Calculated properties

HfTa3C4 (space group Pm-3m); PBEsol; ρ: 14.24 g/cm³; mean nearest-neighbour distance: 2.238 Å; a: 4.477 Å; avg. distance from Ta to its 6 NNs: 2.238 Å; avg. distance from Hf to its 6 NNs: 2.238 Å
Dy₄Ge₃S₁₂ (space group R3c); r²SCAN; ρ: 5.08 g/cm³; energy relative to competing phases: 19 meV atom⁻¹
CrVO2(CO3) (space group P-1); r²SCAN; ρ: 4.21 g/cm³; cohesion energy: 5.84 eV atom⁻¹
KAuTe (space group P6₃/mmc); PBEsol; ρ: 6.552 g/cm³; mean nearest-neighbour distance: 3.008 Å; a: 4.665 Å; lattice parameter c: 9.781 Å; ⟨d⟩ from the K site to its 12 NNs: 3.638 Å; vs measured: a = 4.646, c = 9.744 Å (InNi2 (filled NiAs) type)